First-principles data

[hybrid DFT (HSE06)] cubic HoPdBi (No. 216), holes: Seebeck coefficient at 600 K and a carrier concentration of 1e+18 cm⁻³ = 88 μV/K, Seebeck coefficient at 600 K and a carrier concentration of 1e+19 cm⁻³ = 225 μV/K, Seebeck coefficient at 600 K and a carrier concentration of 1e+20 cm⁻³ = 120 μV/K
[HSE06 + spin-orbit coupling] monoclinic aluminium orthophosphate (No. 4), holes: Seebeck coefficient at 600 K and a carrier concentration of 1e+18 cm⁻³ = 784 μV/K, Seebeck coefficient at 600 K and a carrier concentration of 1e+19 cm⁻³ = 585 μV/K, Seebeck coefficient at 600 K and a carrier concentration of 1e+20 cm⁻³ = 387 μV/K, Seebeck coefficient at 600 K and a carrier concentration of 1e+21 cm⁻³ = 194 μV/K